Computed values

Sn2Si3CGe4 (space group Imm2, orthorhombic) by PBEsol → cell volume V (20 atoms) 439.8 Å³
MoSSe (space group P3m1, trigonal) by rVV10 → volume of the conventional unit cell 238.9 Å³, number of atoms in the cell 12, volume per atom 19.91 Å³
GaSrSi (space group P63/mmc, hexagonal) by r2SCAN → unit cell volume (12 atoms) 286.6 Å³, volume per atom 23.88 Å³
AlMnO3 (space group P-1, triclinic) by SevenNet-l3i5 (machine-learned potential) → cell volume V (Z = 2) 97.92 Å³
AuFeI4 (space group I-4, tetragonal) by r2SCAN → volume of the conventional unit cell 467.8 Å³, number of formula units Z 2
Al2Ga3InN6 (space group C222, orthorhombic) by PET-OMAD-S+D3(BJ) (machine-learned potential) → volume of the unit cell 275.7 Å³, number of formula units Z 2
CaP2N4 (space group Cc) by BEEF-vdW → unit cell volume 333.2 Å³, number of formula units Z 4
nitrogen dioxide (space group P-1, triclinic) by sX-LDA → unit cell volume (6 atoms) 67.57 Å³
Mg3Al2O6 (space group R3m) by r2SCAN → cell volume (hexagonal axes) 344.1 Å³, number of formula units Z 3
MnI2 (space group Fd-3m) by r²SCAN+U → conventional cell volume 1693 Å³, number of formula units Z 16
lithium aluminum selenide (space group I4/mcm, tetragonal) by PBEsol → unit cell volume (16 atoms) 327.4 Å³, volume per atom 20.46 Å³
GaInAs2 (space group Pmm2, orthorhombic) by PBEsol+D3 → unit cell volume 80.66 Å³, number of formula units Z 1
Mn7Co (space group R-3m) by r2SCAN → unit cell volume (hexagonal axes, Z = 3) 353.9 Å³
Cs2SiGeH6 (space group Pm, monoclinic) by PBEsol → unit cell volume 201.0 Å³, number of formula units Z 1, volume per atom 20.10 Å³
Al2Ga3P4N (space group R3m, rhombohedral) by r2SCAN → unit cell volume (hexagonal axes) 557.3 Å³, number of atoms in the cell 30, volume per atom 18.58 Å³
tin thiohypodiphosphate (space group Pc, monoclinic) by r2SCAN → cell volume V 493.6 Å³, number of atoms in the cell 20
Fe2Mn7O6 (space group C2/m, monoclinic) by PBEsol (remark: doubtful) → unit cell volume (30 atoms) 303.9 Å³, volume per atom 10.13 Å³
NiCuNb (space group Pma2, orthorhombic) by PBEsol → volume of the unit cell (12 atoms) 155.1 Å³, volume per atom 12.92 Å³
In2ScYN4 (space group Cm, monoclinic) by PBE → conventional cell volume 209.9 Å³, number of formula units Z 2, volume per atom 13.12 Å³
Li2AgIrCl6 (space group P-3m1) by r2SCAN → volume of the unit cell 288.9 Å³, number of atoms in the cell 10
Na2BSO4F3 (space group P-1) by r2SCAN → unit cell volume 259.4 Å³, number of formula units Z 2
Na3LiSb2Nb2O12 (space group R3, rhombohedral) by MACE-MPA-0 (machine-learned potential) → cell volume (hexagonal axes) 713.5 Å³, number of formula units Z 3, volume per atom 11.89 Å³
Rb2HoYSe4 (space group P2/m) by r²SCAN+rVV10 → unit cell volume 239.4 Å³, number of formula units Z 1
GaSr3O (space group Pm-3m, cubic) by r2SCAN → conventional cell volume 134.3 Å³, number of formula units Z 1
In2Pt (space group Fm-3m, cubic) by HSE06 → conventional cell volume 262.8 Å³, number of atoms in the cell 12
BSe (space group Fmm2) by vdW-DF3-opt1 → unit cell volume (16 atoms) 259.1 Å³
WAlLaO6 (space group P312, trigonal) by r2SCAN → volume of the conventional unit cell (Z = 1) 115.2 Å³
GaRu2Lu (space group Fm-3m, cubic) by r2SCAN → conventional cell volume 251.4 Å³, number of formula units Z 4
Y6GaSe5 (space group C2/m) by r²SCAN+rVV10 → cell volume V (24 atoms) 579.1 Å³
Zn3Sn2Te2O3 (space group P1, triclinic) by HSE06 → volume of the unit cell 211.9 Å³, number of formula units Z 1
CdScS2Cl (space group P2/m) by PET-MAD-S 1.6 (machine-learned potential) → unit-cell volume 114.9 Å³, number of formula units Z 1
ZrHf3CN3 (space group Pm, monoclinic) by PBEsol → unit-cell volume 93.49 Å³, number of atoms in the cell 8